Task: estimate the RPA@r2SCAN result for ordered PbSe₁.₅S₀.₅ (Fmm2) (remark: doubtful: the cell and its end members may not have kept one structure).
Answer: energy of mixing ΔE_mix (reference states: PbSe₂ and PbS₂, both in space group I4/mcm) 6.545 meV/atom